First-principles data

Formula  Symmetry  Method  Result
Al1 Ga1 N3 Sc1  Cc, #9  SevenNet-0+D3(BJ) (machine-learned potential)  unit cell volume 285.7 Å³; number of atoms in the cell 24
Ga1 La2 Si1  P2$_{1}$/m, #11  DFT (r2SCAN)  cell volume (Z = 2) 215.7 Å³
Ba2 O5 W1  Pnma, #62  DFT (r2SCAN)  unit cell volume (32 atoms) 490.9 Å³
Cs3RbNa2BiAs  P3m1  MACE-MPA-0 (machine-learned potential)  cell volume V 362.7 Å³; number of atoms in the cell 8; volume per atom 45.33 Å³